Computed values

Ag4 Ru1 (space group R-3m) was studied in DFT (PBEsol), where its unit cell volume (hexagonal axes, 15 atoms) equals 237.9 Å³.
Fe1 Hf3 Rh2 (space group P4/mmm) was studied in DFT (PBEsol), where its unit cell volume equals 97.81 Å³ and its number of atoms in the cell equals 6.
Bi1 Pt3 Sb1 Se2 (space group C2/m) was studied in r2SCAN meta-GGA, where its unit cell volume equals 619.4 Å³ and its number of formula units Z equals 4.
tetragonal LaC2 was studied in DFT (PBE), where its unit cell volume equals 102.5 Å³, its number of atoms in the cell equals 6 and its volume per atom equals 17.09 Å³.
Within r²SCAN+rVV10, Cl2 H1 Sc1 (space group Immm) is found to have a unit cell volume of 166.6 Å³, a number of atoms in the cell of 8 and a volume per atom of 20.83 Å³.
Co3 Nb1 (space group P63mc) was studied in revTPSS, where its unit cell volume (Z = 6) equals 286.8 Å³.
Within DFT (PBEsol), Au3 Nb1 Se3 Te1 (space group R3m) is found to have a unit cell volume (hexagonal axes, 24 atoms) of 659.7 Å³ and a volume per atom of 27.49 Å³.
Within r²SCAN+rVV10, Cu1 Ga1 Mo1 O5 (space group P-1) is found to have a unit cell volume (Z = 4) of 369.6 Å³.